DFT results

Within r2SCAN, cotunnite-type CaH2 is found to have a m_e* (DOS) of 2.0 m0, a N_c at room temperature of 7e+19 cm⁻³, an energy distance from the lowest conduction band to the next of 0.00 eV, a hole effective mass m_h* of 1.8 m0, a valence-band density-of-states effective mass of 3.3 m0 and an effective density of states at the valence band edge at room temperature of 1.5e+20 cm⁻³.
Within r2SCAN, Ru4CrTa5 in #123 is found to have an imaginary dielectric function ε_2 (interband only) at 3 eV of 25 and an imaginary dielectric function ε_2 (interband only) at 5 eV of 15.